Computed values

* Er2V2O7 [Fd-3m]: r²SCAN+U effective density of states for holes at T = 300 K 1.5e+21 cm⁻³, energy separation to the next valence band of the same spin 0.00 eV, depth of the opposite-spin valence-band top below the VBM 1.25 eV
* intermetallic CaScIn₂ [P4/mmm]: r²SCAN average Bader volume of Sc 15.1 Å³, average Bader volume of Ca 14.2 Å³, average Bader volume of In 34.8 Å³
* Nb2Al3 [Fdd2]: r²SCAN G 87 GPa, E-modulus 218 GPa
* intermetallic AgAu₅Sn₆ [C2/m]: r²SCAN interband part of Im ε(ω) at a photon energy of 0.5 eV 133, interband part of Im ε(ω) at a photon energy of 0.75 eV 70, interband part of Im ε(ω) at a photon energy of 1 eV 42, interband part of Im ε(ω) at a photon energy of 1.25 eV 30, interband part of Im ε(ω) at a photon energy of 1.5 eV 21, interband part of Im ε(ω) at a photon energy of 2 eV 13
* CsSmSiS4 [P212121], at 300 K: r²SCAN+rVV10 force from third-order IFCs as % of that from second-order IFCs at classical thermal displacements 17, percent of heat-carrying phonon scattering due to four-phonon processes 9, 100 × κC/(κP + κC) 10
* K3MnCrO8 [R3m], interstitial Cr, in equilibrium with the phases into which the crystal would decompose: r²SCAN with HSE06 band edges (remark: further charges may be stable) E_form (EF at midgap) 4.57 eV
* intermetallic MgPtCu₂ [P4/mmm]: r²SCAN bulk modulus 147 GPa
* Bi1 Se3 Si2 Y6 [C2/m]: r²SCAN+rVV10 Y 4d partial density of states at the Fermi level per eV per Y atom 0.30, Si 3p partial density of states at the Fermi level per eV per Si atom 0.083, Bi 6s partial density of states at the Fermi level per eV per Bi atom 0.001, Bi 6p partial density of states at the Fermi level per eV per Bi atom 0.086, Se 4p partial density of states at the Fermi level per eV per Se atom 0.040
* beta-PbO [Pbcm], C on O's site, in the growth that favours it most: r²SCAN+rVV10 with HSE06 band edges E_form (EF at midgap) 3.11 eV
* bismuth oxide Bi₂₅O₃₈ [P1]: r²SCAN electron effective mass m* 26.00 m0
* Ni1 O24 P6 V5 [P1]: HSE highest V on-site moment magnitude within atom-centered spheres 2.15 Bohr magnetons, highest Ni on-site moment magnitude within atom-centered spheres 1.74 Bohr magnetons
* stannite Cu₂ZnSiTe₄, electrons as charge carriers: HSE06 with spin–orbit coupling S (300 K, doping 1e+18 cm⁻³) -371 μV/K, S (300 K, doping 1e+19 cm⁻³) -187 μV/K, S (300 K, doping 1e+20 cm⁻³) -64 μV/K